{"compound": "Ga3AlN4", "space_group": "P-4m2", "method": "r²SCAN+D3(BJ)", "unit cell volume [Å³]": 88.62, "number of formula units Z": 1, "volume per atom [Å³]": 11.08}
{"compound": "ZrSn2Se4", "space_group": "Pbam", "method": "r²SCAN+rVV10", "volume of the unit cell [Å³]": 399.7, "number of atoms in the cell": 14}